We ran DFT-r2SCAN on triclinic BaRh2(P2O7)2 in P-1 and found that its electron density of states mass is 5.2 m_e, its effective density of conduction states at 300 K is 3e+20 per cm³, its distance to the next conduction band is 0.07 eV, its hole mass is 4.8 m_e, its hole density of states mass is 7.7 m_e and its effective density of valence states at 300 K is 5.4e+20 per cm³.

When tetragonal Cs2IrBr2F4 in I4/mmm is calculated with r2SCAN+rVV10, the electron density of states mass is 10 m_e, the effective density of conduction states at 300 K is 8.3e+20 per cm³, the distance to the next conduction band of its spin is 1.64 eV, the distance to the conduction bottom of the other spin is 1.30 eV, the hole mass is 2.7 m_e and the hole density of states mass is 2.8 m_e.

We ran r2SCAN+rVV10 on monoclinic BaMnSe2 (barium manganese selenide) in P2_1/c and found that its electron density of states mass is 9.6 m_e, its effective density of conduction states at 300 K is 7.4e+20 per cm³, its distance to the next conduction band of its spin is 0.00 eV, its hole mass is 8.4 m_e, its hole density of states mass is 12 m_e and its effective density of valence states at 300 K is 1.1e+21 per cm³.

We ran r2SCAN+rVV10 on orthorhombic Rb2ZnTe2 (rubidium zinc telluride) in Ibam and found that its electron density of states mass is 1.6 m_e, its effective density of conduction states at 300 K is 5.3e+19 per cm³, its distance to the next conduction band is 0.49 eV, its hole mass is 2.1 m_e, its hole density of states mass is 4.1 m_e and its effective density of valence states at 300 K is 2.1e+20 per cm³.

When triclinic C20H14SSe in P-1 is calculated with r2SCAN+rVV10, the electron density of states mass is 11 m_e, the effective density of conduction states at 300 K is 9.2e+20 per cm³, the distance to the next conduction band is 0.05 eV, the hole mass is 7.9 m_e, the hole density of states mass is 12 m_e and the effective density of valence states at 300 K is 1.1e+21 per cm³.

We ran r2SCAN+rVV10 on KLiCeSe3 in P21/m and found that its electron density of states mass is 27 m_e, its effective density of conduction states at 300 K is 3.5e+21 per cm³, its distance to the next conduction band is 0.00 eV, its hole mass is 4.1 m_e, its hole density of states mass is 6.2 m_e and its effective density of valence states at 300 K is 3.9e+20 per cm³.

When orthorhombic Rb2AgTaS4 (rubidium silver tantalum sulfide) in Fddd is calculated with r2SCAN+rVV10, the electron density of states mass is 4.2 m_e, the effective density of conduction states at 300 K is 2.1e+20 per cm³, the distance to the next conduction band is 0.00 eV, the hole mass is 1.8 m_e, the hole density of states mass is 3.1 m_e and the effective density of valence states at 300 K is 1.4e+20 per cm³.

When hexagonal GdZn3As3 (gadolinium zinc arsenide) in P6_3/mmc is calculated with DFT-r2SCAN, the electron density of states mass is 1.4 m_e, the effective density of conduction states at 300 K is 4e+19 per cm³, the distance to the next conduction band of its spin is 0.00 eV, the hole mass is 0.45 m_e, the hole density of states mass is 0.71 m_e and the effective density of valence states at 300 K is 1.5e+19 per cm³.